Q: What does a dielectric-dependent hybrid + SOC give for the SrZr<sub>0.25</sub>Hf<sub>0.75</sub>O<sub>3</sub>/PbZrO<sub>3</sub> interface on SrZr<sub>0.25</sub>Hf<sub>0.75</sub>O<sub>3</sub>(001)?
A: The valence band offset of SrZr<sub>0.25</sub>Hf<sub>0.75</sub>O<sub>3</sub> with respect to PbZrO<sub>3</sub> is -1.346 eV, the calculated band gap E<sub>g</sub> of SrZr<sub>0.25</sub>Hf<sub>0.75</sub>O<sub>3</sub> is 6.275 eV and the calculated band gap E<sub>g</sub> of PbZrO<sub>3</sub> is 3.538 eV.

Q: What does a dielectric-dependent hybrid + SOC give for the YAlO<sub>3</sub>/LaAlO<sub>3</sub> interface on LaAlO<sub>3</sub>(001)?
A: The valence band offset of YAlO<sub>3</sub> with respect to LaAlO<sub>3</sub> is -0.252 eV, the calculated band gap E<sub>g</sub> of YAlO<sub>3</sub> is 7.878 eV and the calculated band gap E<sub>g</sub> of LaAlO<sub>3</sub> is 5.680 eV.

Q: What does HSE06 + SOC give for Ge/Hg0.0625Zn0.9375Se on Ge(110)?
A: The valence band offset of Ge with respect to Hg<sub>0.0625</sub>Zn<sub>0.9375</sub>Se is 1.395 eV, the calculated band gap E<sub>g</sub> of Ge is 0.716 eV and the calculated band gap E<sub>g</sub> of Hg<sub>0.0625</sub>Zn<sub>0.9375</sub>Se is 2.078 eV.

Q: What does HSE06 + SOC give for the In<sub>0.75</sub>Al<sub>0.25</sub>P/GaP<sub>0.75</sub>Sb<sub>0.25</sub> interface on GaAs(001)?
A: The valence band offset of In<sub>0.75</sub>Al<sub>0.25</sub>P with respect to GaP<sub>0.75</sub>Sb<sub>0.25</sub> is -0.579 eV, the calculated band gap E<sub>g</sub> of In<sub>0.75</sub>Al<sub>0.25</sub>P is 2.002 eV and the calculated band gap E<sub>g</sub> of GaP<sub>0.75</sub>Sb<sub>0.25</sub> is 1.469 eV.

Q: What does a dielectric-dependent hybrid + SOC give for the SrZrO<sub>3</sub>/PbZr<sub>0.25</sub>Hf<sub>0.75</sub>O<sub>3</sub> interface on Ba<sub>0.5</sub>Pb<sub>0.5</sub>ZrO<sub>3</sub>(001)?
A: The valence band offset of SrZrO<sub>3</sub> with respect to PbZr<sub>0.25</sub>Hf<sub>0.75</sub>O<sub>3</sub> is -1.157 eV, the calculated band gap E<sub>g</sub> of SrZrO<sub>3</sub> is 5.866 eV and the calculated band gap E<sub>g</sub> of PbZr<sub>0.25</sub>Hf<sub>0.75</sub>O<sub>3</sub> is 3.062 eV.

Q: What does a dielectric-dependent hybrid + SOC give for the BaZr<sub>0.75</sub>Sn<sub>0.25</sub>O<sub>3</sub>/PbSnO<sub>3</sub> interface on BaZr<sub>0.75</sub>Sn<sub>0.25</sub>O<sub>3</sub>(001)?
A: The valence band offset of BaZr<sub>0.75</sub>Sn<sub>0.25</sub>O<sub>3</sub> with respect to PbSnO<sub>3</sub> is -0.748 eV, the calculated band gap E<sub>g</sub> of BaZr<sub>0.75</sub>Sn<sub>0.25</sub>O<sub>3</sub> is 5.434 eV and the calculated band gap E<sub>g</sub> of PbSnO<sub>3</sub> is 2.830 eV.

Task: estimate the HSE06 + SOC result for the Zn<sub>0.3125</sub>Cd<sub>0.6875</sub>Se<sub>0.875</sub>Te<sub>0.125</sub>/InP interface on InP(110).
Answer: valence band offset of Zn<sub>0.3125</sub>Cd<sub>0.6875</sub>Se<sub>0.875</sub>Te<sub>0.125</sub> with respect to InP -0.094 eV, calculated band gap E<sub>g</sub> of Zn<sub>0.3125</sub>Cd<sub>0.6875</sub>Se<sub>0.875</sub>Te<sub>0.125</sub> 1.375 eV and calculated band gap E<sub>g</sub> of InP 1.384 eV

Task: estimate the a dielectric-dependent hybrid + SOC result for PbTiO3/LaGaO3 on PbTiO3(001).
Answer: valence band offset of PbTiO<sub>3</sub> with respect to LaGaO<sub>3</sub> 1.176 eV, calculated band gap E<sub>g</sub> of PbTiO<sub>3</sub> 2.467 eV and calculated band gap E<sub>g</sub> of LaGaO<sub>3</sub> 5.665 eV

Task: estimate the a dielectric-dependent hybrid + SOC result for the β-Al<sub>0.25</sub>Ga<sub>1.75</sub>O<sub>3</sub>/β-AlIn<sub>0.25</sub>Ga<sub>0.75</sub>O<sub>3</sub> interface on β-Ga<sub>2</sub>O<sub>3</sub>(010) (remark: this method failed a lab check: barrier for holes).
Answer: valence band offset of β-Al<sub>0.25</sub>Ga<sub>1.75</sub>O<sub>3</sub> with respect to β-AlIn<sub>0.25</sub>Ga<sub>0.75</sub>O<sub>3</sub> 0.132 eV

Task: estimate the a dielectric-dependent hybrid + SOC result for the KTaO<sub>3</sub>/LaGa<sub>0.75</sub>In<sub>0.25</sub>O<sub>3</sub> interface on KTaO<sub>3</sub>(001).
Answer: valence band offset of KTaO<sub>3</sub> with respect to LaGa<sub>0.75</sub>In<sub>0.25</sub>O<sub>3</sub> -0.053 eV, calculated band gap E<sub>g</sub> of KTaO<sub>3</sub> 3.775 eV and calculated band gap E<sub>g</sub> of LaGa<sub>0.75</sub>In<sub>0.25</sub>O<sub>3</sub> 5.427 eV

Task: estimate the HSE06 + SOC result for the Al<sub>0.5625</sub>Ga<sub>0.4375</sub>N/Al<sub>0.6875</sub>Ga<sub>0.3125</sub>N interface on AlN(0001) (remark: this method failed a lab check: barrier for holes).
Answer: valence band offset of Al<sub>0.5625</sub>Ga<sub>0.4375</sub>N with respect to Al<sub>0.6875</sub>Ga<sub>0.3125</sub>N 0.076 eV

Q: What does a dielectric-dependent hybrid + SOC give for K0.5Ag0.5NbO3/KTa0.5Nb0.5O3 on KTa0.5Nb0.5O3(001)?
A: The valence band offset of K<sub>0.5</sub>Ag<sub>0.5</sub>NbO<sub>3</sub> with respect to KTa<sub>0.5</sub>Nb<sub>0.5</sub>O<sub>3</sub> is 0.343 eV, the calculated band gap E<sub>g</sub> of K<sub>0.5</sub>Ag<sub>0.5</sub>NbO<sub>3</sub> is 2.712 eV and the calculated band gap E<sub>g</sub> of KTa<sub>0.5</sub>Nb<sub>0.5</sub>O<sub>3</sub> is 3.288 eV.

Task: estimate the a dielectric-dependent hybrid + SOC result for the KTa<sub>0.25</sub>Nb<sub>0.75</sub>O<sub>3</sub>/LaScO<sub>3</sub> interface on NdScO<sub>3</sub>(001).
Answer: valence band offset of KTa<sub>0.25</sub>Nb<sub>0.75</sub>O<sub>3</sub> with respect to LaScO<sub>3</sub> 0.141 eV, calculated band gap E<sub>g</sub> of KTa<sub>0.25</sub>Nb<sub>0.75</sub>O<sub>3</sub> 2.973 eV and calculated band gap E<sub>g</sub> of LaScO<sub>3</sub> 6.184 eV

Q: What does a dielectric-dependent hybrid + SOC give for the KTaO<sub>3</sub>/LaAl<sub>0.75</sub>In<sub>0.25</sub>O<sub>3</sub> interface on SrTiO<sub>3</sub>(001)?
A: The valence band offset of KTaO<sub>3</sub> with respect to LaAl<sub>0.75</sub>In<sub>0.25</sub>O<sub>3</sub> is -0.140 eV, the calculated band gap E<sub>g</sub> of KTaO<sub>3</sub> is 3.854 eV and the calculated band gap E<sub>g</sub> of LaAl<sub>0.75</sub>In<sub>0.25</sub>O<sub>3</sub> is 6.360 eV.

Task: estimate the HSE06 + SOC result for the In<sub>0.0625</sub>Al<sub>0.5</sub>Ga<sub>0.4375</sub>N/GaN interface on GaN(0001) (remark: this method failed a lab check: barrier for holes).
Answer: valence band offset of In<sub>0.0625</sub>Al<sub>0.5</sub>Ga<sub>0.4375</sub>N with respect to GaN -0.217 eV

Task: estimate the a dielectric-dependent hybrid + SOC result for the BiScO<sub>3</sub>/SrSnO<sub>3</sub> interface on BiScO<sub>3</sub>(001).
Answer: valence band offset of BiScO<sub>3</sub> with respect to SrSnO<sub>3</sub> 1.401 eV, calculated band gap E<sub>g</sub> of BiScO<sub>3</sub> 3.488 eV and calculated band gap E<sub>g</sub> of SrSnO<sub>3</sub> 4.361 eV